First-principles data

PtIn₅ (Fmmm) / OFR2 / N(E) within ~0.4 eV of EF 0.248 states/eV per atom
Sc₄PdIn₃ (P4/mmm), W(Sc) (12-fold site), x_W = 25% / DFT-HSE06 / N(E) within ~0.4 eV of EF 0.677 states/eV per atom
TaPt2Ni (Pmmn) / HISS / N(E) within ~0.4 eV of EF 0.328 states/eV per atom
Zr₃Zn₃N (Fd3̄m), P(N), 1/4 substitution / DFT-HSE06 (remark: doubtful: the average over energy may be far from the value at the Fermi level itself, and can even change the other way) / N(E) within ~0.4 eV of EF 0.505 states/eV per atom
LaIrRhAs₂ (Cmme), Si(As) (4-fold site), 1/12 substitution / rev-vdW-DF2 / N(E) within ~0.4 eV of EF 0.582 states/eV per atom
hexagonal Pd₂Ge, Pb(Pd) (11-fold site), x_Pb = 5.56% / DFT-HSE06 / N(E) within ~0.4 eV of EF 0.196 states/eV per atom
YPdAsP (P4/nmm) / DFT-PBEsol / N(E) within ~0.4 eV of EF 0.669 states/eV per atom / modulus of rigidity (Hill average) 43.27 GPa / VRH-averaged elastic modulus E 113.8 GPa / elastic stiffness constant C11 154.0 GPa / elastic stiffness constant C12 78.50 GPa / elastic stiffness constant C13 73.79 GPa
ScNi₂Cu₄ (I4/mmm), Ta(Sc), 1/4 substitution / DFT-PBEsol / N(E) within ~0.4 eV of EF 0.710 states/eV per atom
Y2Sc4Sn3O2 (I4/mmm), Ge substituting for Sn (8-fold site), 1 in 9 / DFT-r2SCAN / N(E) within ~0.4 eV of EF 0.498 states/eV per atom
iron monophosphide (I4/mmm) / rMS-RPBEl / N(E) within ~0.4 eV of EF 0.765 states/eV per atom / largest on-site spin moment 2.285 μ_B; vs observed: FeP (Pnma): ordered moment 0.37 μB (for Fe, 4.2 K, Fe II site)
Fe₃IrSi₄ (R3), Al(Si) (next to 6 Fe, 1 Ir and 6 Si), 1/16 substitution / DFT-HSE06 / N(E) within ~0.4 eV of EF 0.213 states/eV per atom / electron spin polarization in an energy window around EF 1.39 % / net magnetic moment of the simulation cell (spin only) 18.9 μ_B / largest on-site spin moment 2.064 μ_B
ScTaCr₄ (F4̄3m), Zr(Sc), 1/4 substitution / DFT-PBEsol / N(E) within ~0.4 eV of EF 0.654 states/eV per atom
In₂Ga₄AsP₃Bi₂ (C2) / DFT-PBEsol / N(E) within ~0.4 eV of EF 0.131 states/eV per atom / ω_max(Γ) of the simulation cell 321.4 cm-1
nickel germanide (P4/nmm), Pt(Ni), 1/16 substitution / HLE17 / N(E) within ~0.4 eV of EF 0.360 states/eV per atom
Ni6Sn7Bi (Pm), Pb substituting for Sn (site 5 of 7), 1 in 14 / DFT-PBEsol / N(E) within ~0.4 eV of EF 0.453 states/eV per atom
La₂Y₄Au₄ZnAgIn₆ (Imm2) / DFT-PBEsol / N(E) within ~0.4 eV of EF 0.475 states/eV per atom
CaCu₂AlS₄ (I4̄2m), Va(Al)⁰, 32-atom simulation cell / vdW-DF3-opt2 / N(E) within ~0.4 eV of EF 0.478 states/eV per atom
EuCdSn (P6₃mc) / DFT-PBEsol (remark: doubtful) / N(E) within ~0.4 eV of EF 2.102 states/eV per atom
Ti₂ZnN (Cmcm) / SG4 / N(E) within ~0.4 eV of EF 0.549 states/eV per atom
Ca2VIr3 (P63/mmc) / r²SCAN+SOC / N(E) within ~0.4 eV of EF 0.718 states/eV per atom
MnAl₅ (P6₃22) / DFT-PBEsol / N(E) within ~0.4 eV of EF 0.427 states/eV per atom
Ti₄MoWAl₆ (C2/m) / DFT-r2SCAN / N(E) within ~0.4 eV of EF 0.584 states/eV per atom
Ca₃Pt₂Ga₉ (C2/m), Mg(Ca) (16-fold site), 1/6 substitution / r²SCAN+D3(BJ)+SOC / N(E) within ~0.4 eV of EF 0.287 states/eV per atom
Hf₄FeGa (P4/mcc), Sn(Ga), 1/4 substitution / DFT-PBEsol / N(E) within ~0.4 eV of EF 1.113 states/eV per atom